DFT results

According to r2SCAN, orthorhombic EuNpO₃ in Pnma has a unit cell volume (20 atoms) of 311.8 Å³. According to HSE06, tetragonal KMgN in P4/nmm has a unit cell volume of 96.90 Å³ and a number of atoms in the cell of 6. At the Stillinger-Weber (force field) level, cubic Zn₄Te₃Se in P4̄3m shows a unit cell volume of 215.1 Å³ and a number of formula units Z of 1. According to vdW-DF2, Ga5N4P in I-4m2 has a unit cell volume of 284.4 Å³ and a number of formula units Z of 2. According to PET-MAD-S 1.6 (machine-learned potential), trigonal CsTlTiF₆ in P312 has a unit cell volume (9 atoms) of 200.2 Å³. According to AM05, C15 LuFe2 in Fd-3m has a unit cell volume of 343.0 Å³ and a number of formula units Z of 8. At the PBE level, rhombohedral TiCrSe₃ in R3c shows a unit cell volume (hexagonal axes) of 606.9 Å³ and a number of formula units Z of 6. At the r2SCAN level, tetragonal NbN in I4/m shows a unit cell volume of 209.4 Å³ and a number of atoms in the cell of 16.